Simulation summary

DFT (r2SCAN) run on Nb2BSb in P6_3/mmc, No. 194 finished: calculated band-gap energy = 0.00 eV
DFT (r2SCAN) run on Li2Sc2NpS6 in C2/m finished: b-axis electron effective mass = 1.6 mₑ, electron effective mass along a = 4.9 mₑ
DFT (r2SCAN) run on Pb2ZnSSe2 in Imm2 finished: average volume per atom = 24.8 Å³/atom
DFT (r2SCAN) run on Cu3ZnF8 in Cm, No. 8, Sb atom occupying a Cu lattice site (site 2 of 3), 1 in 9 finished: electronic density of states near the Fermi level (within about 0.4 eV) = 0.148 states/eV per atom, spin polarization near E_F = -100 %, net spin magnetic moment per cell = 7 μ_B, largest local magnetic moment (spin contribution) = 0.730 μ_B
hybrid DFT (HSE06) run on amorphous Ta0.2857O0.7143, Re atom occupying a Ta site, mean over sites (remark: this method failed its lab check; a learned potential made the glass) finished: charge-state transition level (1+/2+) referenced to the VBM = 2.42 eV, charge-state transition level (1+/2+) under the CBM = 2.46 eV, charge-state transition level (0/1+) referenced to the VBM = 2.90 eV, charge-state transition level (0/1+) under the CBM = 1.98 eV, charge-state transition level (1-/0) referenced to the VBM = 3.58 eV, charge-state transition level (1-/0) under the CBM = 1.30 eV
rVV10 run on ordered WVS0.5Se3.5 in P3m1, No. 156 finished: electronic density of states near the Fermi level (within about 0.4 eV) = 0.281 states/eV per atom, spin polarization near E_F = -29.90 %, G_Hill = 28.13 GPa, VRH Young's modulus = 70.65 GPa, C11 = 157.5 GPa, C12 = 40.88 GPa
DFT (PBEsol) run on Cu2CoSnS4 in I-42m (remark: the same as without the splitting, since it is a metal in PBEsol) finished: frequency of the highest optical mode at Γ with LO–TO splitting = 335 cm-1
HSE06+BSE run on LiCoC4O4 in P-43m, No. 215, at 4 GPa finished: first bright exciton energy E_X = 3.027 eV, refractive index n at 589 nm with electron-hole interaction = 1.858
MS-B86bl run on Fe2PbSi in P4/mmm, No. 123 finished: average volume per atom = 15.5 Å³/atom
DFT (r2SCAN) run on Ti8Fe3Ni in P422, No. 89 finished: C33 = 270.8 GPa, C44 = 31.86 GPa, Poisson's ratio ν_H in the Hill approximation = 0.425
DFT (r2SCAN) run on YMg2GeN in P4/mmm, No. 123 finished: size of the N NMR quadrupolar coupling C_Q = 1.76 MHz, N NQR frequency ν_NQR (highest line) = 1.32 MHz
DFT (r2SCAN) run on Ho2Ti3Si4 in P4_12_12, No. 92 finished: G = 86.0 GPa, tensile modulus = 208 GPa, Poisson's ratio ν = 0.21, crystallographic density D_x = 6.11 g/cc, B = 121 GPa, A_U = 0.12